[hybrid DFT (HSE06)] C₁₆H₁₃NO₃ [No. 2]: calculated E_g = 2.56 eV
[DFT (r2SCAN)] RbNa₃Pa₄O₁₂ [No. 204]: mean Bader charge on rubidium atoms = 0.82 e, mean Bader charge on sodium atoms = 0.89 e, mean Bader charge on protactinium atoms = 2.96 e, mean Bader charge on oxygen atoms = -1.28 e
[r2SCAN+rVV10 with HSE06 band edges] diamond-type C(110)/Pd(001) interface: Schottky barrier to the conduction band = 3.91 eV
[r2SCAN+rVV10] Fr2NaLaAt6 [Fm-3m]: occupation n_5d per La atom = 1.8, band center ε_5d − E_VBM of occupied La states = -2.02 eV, occupation n_4f per La atom = 0.2, band center ε_4f − E_VBM of occupied La states = -0.67 eV, occupation n_6p per At atom = 5.5, band center ε_6p − E_VBM of occupied At states = -1.15 eV
[r2SCAN+rVV10] InP₂S₆ [No. 146], 300 K: cutoff frequency for 50% of the phonon heat transport = 34 cm⁻¹, cutoff frequency for 90% of the phonon heat transport = 64 cm⁻¹
[DFT (r2SCAN)] NaTm(SeO₄)₂ [No. 2]: E_f = -1.68 eV per atom
[DFT (r2SCAN)] Ba4SrCa3 [Pmn21]: cell volume per atom = 55.7 Å³ per atom
[DFT (r2SCAN)] Mn₃Al₅ [No. 65]: DOS(E_F) = 0.36 per eV per atom
[DFT (r2SCAN)] Al on CdTe(110): interface energy per unit area = 0.81 J m⁻²
[r2SCAN+rVV10] Na₂InPuTe₄ [No. 10]: density of states at the Fermi level with spin-orbit coupling = 0.18 per eV per atom
[r2SCAN+rVV10] Rb₂NbI₂Cl₄ [No. 69]: hole effective mass along the b axis = 8.7 m₀, m_h* along c = 11 m₀
[r2SCAN+D3(BJ)] C4H5BrN2O [P-1], at 3 GPa: min. optical phonon freq. at Γ (imag. as negative) = -69.13 cm⁻¹
[DFT (r2SCAN)] CaMgPdAg [No. 216]: DOS(E_F) = 0.38 per eV per atom
[DFT (r2SCAN)] Y₈FeGa₂ [No. 12]: occupation n_4d per Y atom = 2.1, occupied Y 4d band centre relative to E_F = -1.32 eV, occupation n_3d per Fe atom = 6.7, occupied Fe 3d band centre relative to E_F = -2.26 eV, occupation n_4s per Ga atom = 1.2, occupied Ga 4s band centre relative to E_F = -6.40 eV
[DFT (r2SCAN)] Pd₂CuHg₂ [No. 139]: net magnetization = 0.00 Bohr magnetons per atom
[DFT (PBEsol)] In3Al2P3Sb2 [Cm] (remark: without LO-TO splitting): highest-frequency Γ mode without LO–TO splitting = 414 cm⁻¹